Calculations on In1 La1 O6 Te1 (space group No. 163) with r2SCAN meta-GGA yield a phonon cut-off frequency ν$_{max}$ of 709 cm-1, a mean vibrational frequency of 352 cm-1, a Debye temperature Θ$_{D}$ based on the mean phonon frequency ⟨ω⟩ of 676 K, a largest phonon band gap of 28 cm-1, a zero-point energy of 65.5 meV per atom and a c$_{v}$ at 298 K of 0.360 kJ/(kg K).

With r2SCAN+rVV10, we obtain for Cr1 Se4 Te1 (space group No. 10) a phonon cut-off frequency ν$_{max}$ of 278 cm-1, a mean vibrational frequency of 149 cm-1, a Debye temperature Θ$_{D}$ based on the mean phonon frequency ⟨ω⟩ of 285 K, a largest phonon band gap of 0 cm-1, a zero-point energy of 27.7 meV per atom and a c$_{v}$ at 298 K of 0.288 kJ/(kg K).